crystal  symmetry  system  method  calculated SOC-corrected band gap [eV]
trigonal PdTeSe  P3m1  -  DFT-HSE06  0.00
Ru3PtGa4  Pmmm  -  DFT-r2SCAN  0.00
cubic MgPdPtZn  F-43m  -  DFT-r2SCAN  0.00
monoclinic Y6Sb2As3Te  C2/m  -  r2SCAN+rVV10  0.00
trigonal Nb3V2W4  P-3m1  -  DFT-r2SCAN  0.00
CuIn0.25B0.75Se2  I-42d  randomly substituted solid solution  DFT-HSE06  2.08
Ta2PdTe6  C2/m  -  r2SCAN+rVV10  0.00
tetragonal Pd3Pt4In  I4/mmm  -  DFT-r2SCAN  0.00
rhombohedral Na8UO6  R-3  -  r2SCAN+rVV10  0.00
Pd3PtSe8  R-3m  -  r2SCAN+rVV10  0.00
rhombohedral YZr6Sn4  R-3m  -  DFT-r2SCAN  0.00
BaRhCuSb2  P4/nmm  -  DFT-r2SCAN  0.00